1. ZnBa2F6 (No. 139), -2% (110) biaxial strain: HSE06+BSE binding energy of the lowest zero-momentum exciton 1.526 eV, lowest dipole-allowed exciton energy 7.170 eV, BSE refractive index at 589 nm 1.629